Computed values

| compound | symmetry | functional | result |
|---|---|---|---|
| Na$_2$LiPSe$_4$ | I$\bar{4}$ | PET-OMat-S (machine-learned potential) | cell volume (Z = 2) 406.8 Å³ |
| Ga$_2$O$_3$ (gallium oxide) | Cmc2$_1$ | r2SCAN+rVV10 | cell volume 281.0 Å³; number of atoms in the cell 20 |
| Ta-Rh-Ni compound TaRh$_2$Ni | P4/mmm | HSE12s | cell volume (Z = 1) 53.80 Å³ |
| Sr$_2$TiTa$_2$MoO$_{12}$ | P3 | HSE06 | cell volume (18 atoms) 254.2 Å³ |